Computed values

* AgBiNF (P3m1): rev-vdW-DF2 unit cell volume (4 atoms) 74.75 Å³
* Tl2GeS (I-42d): optB88-vdW unit cell volume 521.2 Å³, number of formula units Z 4
* Co-Pd-Ni compound Co₂PdNi (R-3m): MACE-MPA-0 (machine-learned potential) unit cell volume (hexagonal axes) 294.7 Å³, number of formula units Z 6
* lithium uranium tin sulfide (LiUSn₂S₅) (Cmc2₁): r2SCAN+rVV10 unit cell volume 870.8 Å³, number of atoms in the cell 36, volume per atom 24.19 Å³